r²SCAN+rVV10 run on YZnInTe₃ (yttrium zinc indium telluride) (Cmcm) (remark: the crystal is unstable) finished: energy of decomposition releasing solid tellurium = 0.44 eV per Te atom